monoclinic B2 F10 H1 Nd1 in P21/m
functional: DFT-r2SCAN
hole Frohlich coupling: 17.5
mean longitudinal polar phonon: 51 meV

monoclinic Mg1 Mn4 O8 in Pc
functional: r²SCAN+U
gap slope with pressure: -7.6 meV/GPa
theoretical gap slope with log volume: 1.02 eV
theoretical least direct gap slope with log volume: 1.03 eV
log moment slope with log volume: 0.31
hydrostatic bulk modulus: 135 GPa

K5La4Si4O16F in I-4
functional: DFT-r2SCAN
rms displacement along one axis at 298 K (K): 0.103 Å
rms displacement along one axis at 298 K (La): 0.075 Å
rms displacement along one axis at 298 K (Si): 0.071 Å
rms displacement along one axis at 298 K (O): 0.097 Å
rms displacement along one axis at 298 K (F): 0.116 Å

rhombohedral In4 Se8 Sn1 in R3m
functional: r²SCAN+rVV10
rms displacement at 298 K (In, c): 0.137 Å
rms displacement at 298 K (In, perpendicular to c): 0.138 Å
rms displacement at 298 K (Sn, c): 0.107 Å
rms displacement at 298 K (Sn, perpendicular to c): 0.144 Å
rms displacement at 298 K (Se, c): 0.121 Å
rms displacement at 298 K (Se, perpendicular to c): 0.128 Å